First-principles data

TaFe₂Ni₉ [P4/mmm] by r2SCAN → largest spin moment within a sphere 3.28 μB
SmRhO₃ [Pnma] by r2SCAN → rms displacement at 298 K (O, a) 0.074 Å, rms displacement at 298 K (O, b) 0.080 Å, rms displacement at 298 K (O, c) 0.076 Å
Li₂UBr₆ [P3̄1c], atomically thin sheet, 1-layer by rVV10 (remark: not the ground state; doubtful) → cleavage energy 0.2 J/m²
ZnScVO₄ [C2/m] by r2SCAN+U → electron effective mass 2.30 electron masses
PbGe2Cl6 [C2/m] by r2SCAN (remark: without LO-TO splitting) → highest zone-center phonon 317 cm⁻¹
hexagonal La2O3 [P-3m1], +1% uniaxial strain along [1-100] by PBEsol → energy relative to the unstrained cell 0.442 meV/atom, uniaxial stress, positive in tension 0.895 GPa
LaNiPt₂Al₄ [R3̄m] by r2SCAN → colour CIELAB (L*) 73, colour CIELAB (a*) 4, colour CIELAB (b*) 0.00, colour CIELAB (C*) 4
GeSi₆C₃ [R3m] by rev-vdW-DF2 (remark: doubtful: the cells may differ in a second way, such as a distortion that only some of them made, so their differences needn't come from the stated change) → density of states within about 0.2 eV of the Fermi level 0.291 states/eV per atom
CrB-type HfAl by r2SCAN → electrons per atom (filled shells, Hf 5d) 3.1, band centre from the Fermi level (filled shells, Hf 5d) -1.71 eV, electrons per atom (filled shells, Al 3p) 2.3, band centre from the Fermi level (filled shells, Al 3p) -2.89 eV
V₆CrFe₅ [Immm] by r2SCAN+SOC → magnetic anisotropy energy 0.0034 meV per magnetic atom, magnetic hardness parameter 0.87, bound on the energy product 14 kJ/m³, spin magnetisation 0.26 T
Sc5Pd4Zn [P4/mmm] by r2SCAN → absorption of a small sphere in water (400 to 700 nm) 29 μm²/μm³, absorption of a small sphere in water (700 to 1350 nm) 6.9 μm²/μm³
Mg₆CoVO₈ [P4/mmm] by r2SCAN+U → energy above hull 71 meV/atom, density 4.20 g/cm³